First-principles data

Compound	Space group	Method	Average C-site bond length (4 nearest neighbors) [angstrom]
Ge$_5$C	P2$_1$	GGA-PBEsol	2.041